Q: What does BEEF-vdW give for dioptase (CuSiO3·H2O)?
A: The spin moment of Cu is 0.62 μB.